- monoclinic Sr2CoRhO6 (No. 12): r2SCAN+U nearest neighbours (Co–O) 1.89 Å, nearest neighbours (Rh–O) 1.93 Å, nearest neighbours (Sr–O) 2.59 Å
- Pnma SnS(100) on a F-43m ScPdSb(110) substrate: r2SCAN+rVV10 work of separation 0.99 J/m², shortest distance across 2.63 Å, interface dipole -0.26 eV